{"compound": "TiRh5As", "space_group": "P4/mmm", "method": "r2SCAN", "energy above hull [meV/atom]": 43, "cohesive energy [eV/atom]": 5.53, "states at Fermi level [per eV per atom]": 0.58, "unenhanced Sommerfeld coefficient [mJ/(mol K²)]": 9.59, "density [g/cm³]": 10.33}
{"compound": "C15 ScNi2", "method": "r2SCAN", "energy above hull [meV/atom]": 0.0, "cohesive energy [eV/atom]": 4.93, "states at Fermi level [per eV per atom]": 0.63, "unenhanced Sommerfeld coefficient [mJ/(mol K²)]": 4.41, "density [g/cm³]": 6.71}
{"compound": "LaMg5P4", "space_group": "P-3m1, trigonal", "method": "r2SCAN", "energy above hull [meV/atom]": 20, "cohesive energy [eV/atom]": 3.57, "states at Fermi level [per eV per atom]": 0.15, "unenhanced Sommerfeld coefficient [mJ/(mol K²)]": 3.5, "density [g/cm³]": 3.06}
{"compound": "RbV3Cl12", "space_group": "P-3, trigonal", "method": "r2SCAN+U+rVV10", "energy above hull [meV/atom]": 93, "states at Fermi level [per eV per atom]": 0.68, "unenhanced Sommerfeld coefficient [mJ/(mol K²)]": 25.4, "density [g/cm³]": 2.20}
{"compound": "La5Mg8Ge8", "space_group": "C2/m, monoclinic", "method": "r2SCAN", "energy above hull [meV/atom]": 1, "cohesive energy [eV/atom]": 3.76, "states at Fermi level [per eV per atom]": 0.26, "unenhanced Sommerfeld coefficient [mJ/(mol K²)]": 12.6, "density [g/cm³]": 4.80}
{"compound": "FeNbTe5", "space_group": "P21/m, monoclinic", "method": "r2SCAN+rVV10", "energy above hull [meV/atom]": 37, "cohesive energy [eV/atom]": 3.73, "states at Fermi level [per eV per atom]": 0.37, "unenhanced Sommerfeld coefficient [mJ/(mol K²)]": 6.09, "density [g/cm³]": 6.85, "formation energy with spin-orbit coupling [eV/atom]": -0.263}
{"compound": "Ba2Zn3Sn4Ge", "space_group": "P-4m2", "method": "r2SCAN", "energy above hull [meV/atom]": 34, "cohesive energy [eV/atom]": 2.96, "states at Fermi level [per eV per atom]": 0.26, "unenhanced Sommerfeld coefficient [mJ/(mol K²)]": 6.2, "density [g/cm³]": 6.45, "formation energy with spin-orbit coupling [eV/atom]": -0.422}
{"compound": "PdCuZn2", "space_group": "Pmmn, orthorhombic", "method": "r2SCAN", "energy above hull [meV/atom]": 21, "cohesive energy [eV/atom]": 3.07, "states at Fermi level [per eV per atom]": 0.31, "unenhanced Sommerfeld coefficient [mJ/(mol K²)]": 2.96, "density [g/cm³]": 9.40}
{"compound": "Ca2Ni3AlSi4", "space_group": "P-4m2, tetragonal", "method": "r2SCAN", "energy above hull [meV/atom]": 26, "cohesive energy [eV/atom]": 4.64, "states at Fermi level [per eV per atom]": 0.40, "unenhanced Sommerfeld coefficient [mJ/(mol K²)]": 9.5, "density [g/cm³]": 4.21}
{"compound": "LaMgPd2P2", "space_group": "P-3m1", "method": "r2SCAN", "energy above hull [meV/atom]": 35, "cohesive energy [eV/atom]": 4.50, "states at Fermi level [per eV per atom]": 0.35, "unenhanced Sommerfeld coefficient [mJ/(mol K²)]": 4.98, "density [g/cm³]": 6.57}
{"compound": "La2Cu3Ga4Al", "space_group": "P-4m2, tetragonal", "method": "r2SCAN", "energy above hull [meV/atom]": 34, "cohesive energy [eV/atom]": 3.99, "states at Fermi level [per eV per atom]": 0.39, "unenhanced Sommerfeld coefficient [mJ/(mol K²)]": 9.3, "density [g/cm³]": 6.87}
{"compound": "NiIr4Ga3", "space_group": "I4/mmm, tetragonal", "method": "r2SCAN", "energy above hull [meV/atom]": 4, "cohesive energy [eV/atom]": 5.55, "states at Fermi level [per eV per atom]": 0.27, "unenhanced Sommerfeld coefficient [mJ/(mol K²)]": 5.04, "density [g/cm³]": 15.92, "formation energy with spin-orbit coupling [eV/atom]": -0.319}
{"compound": "LaAuAl2", "space_group": "Cmcm", "method": "r2SCAN", "energy above hull [meV/atom]": 87, "cohesive energy [eV/atom]": 4.30, "states at Fermi level [per eV per atom]": 0.22, "unenhanced Sommerfeld coefficient [mJ/(mol K²)]": 2.08, "density [g/cm³]": 7.63, "formation energy with spin-orbit coupling [eV/atom]": -0.695}
{"compound": "Ba8Bi10O27", "space_group": "R-3, rhombohedral", "method": "r2SCAN", "energy above hull [meV/atom]": 78, "cohesive energy [eV/atom]": 4.41, "states at Fermi level [per eV per atom]": 0.06, "unenhanced Sommerfeld coefficient [mJ/(mol K²)]": 6.8, "density [g/cm³]": 8.02, "formation energy with spin-orbit coupling [eV/atom]": -1.732}
{"compound": "MgSc2S3", "space_group": "P-3m1, trigonal", "method": "r2SCAN", "energy above hull [meV/atom]": 23, "cohesive energy [eV/atom]": 5.06, "states at Fermi level [per eV per atom]": 0.35, "unenhanced Sommerfeld coefficient [mJ/(mol K²)]": 4.98, "density [g/cm³]": 3.28}
{"compound": "BaY2Ni4Ga2", "space_group": "C2/m, monoclinic", "method": "r2SCAN", "energy above hull [meV/atom]": 83, "cohesive energy [eV/atom]": 4.26, "states at Fermi level [per eV per atom]": 0.68, "unenhanced Sommerfeld coefficient [mJ/(mol K²)]": 14.40, "density [g/cm³]": 6.65}